Computed values

At the r2SCAN level, V3Ga (Cmcm) shows a wavelength of the dip in reflectivity of 540 nm and a reflectance at the dip minimum of 53 %.
According to r2SCAN, NiGaGe (F-43m) has a wavelength of the dip in reflectivity of 620 nm and a reflectance at the dip minimum of 39 %.
At the r2SCAN level, BaMg2CoH8 (P-3m1) shows a wavelength of the dip in reflectivity of 520 nm and a reflectance at the dip minimum of 4 %.
At the r2SCAN level, Ti8C3N4 (C2/m) shows a wavelength of the dip in reflectivity of 390 nm and a reflectance at the dip minimum of 37 %.
According to r2SCAN, V3Mo2Ru (P4/mmm) has a wavelength of the dip in reflectivity of 400 nm and a reflectance at the dip minimum of 59 %.
According to r2SCAN, LaMgNiSn2 (P4/nmm) has a wavelength of the dip in reflectivity of 470 nm and a reflectance at the dip minimum of 45 %.
At the r2SCAN level, CoAuSe2 (P63/mmc) shows a wavelength of the dip in reflectivity of 400 nm and a reflectance at the dip minimum of 34 %.
At the r2SCAN level, SrCuIn6 (P4/mmm) shows a wavelength of the dip in reflectivity of 560 nm and a reflectance at the dip minimum of 64 %.
According to r2SCAN, La5Ag4Zn (P4/mmm) has a wavelength of the dip in reflectivity of 600 nm and a reflectance at the dip minimum of 53 %.
At the r2SCAN level, TiPtZnAl (F-43m) shows a wavelength of the dip in reflectivity of 460 nm and a reflectance at the dip minimum of 38 %.
According to r2SCAN, Fe3GaN (R-3m) has a wavelength of the dip in reflectivity of 520 nm and a reflectance at the dip minimum of 43 %.
At the r2SCAN level, Mg2NiIrGe2 (Ibam) shows a wavelength of the dip in reflectivity of 430 nm and a reflectance at the dip minimum of 33 %.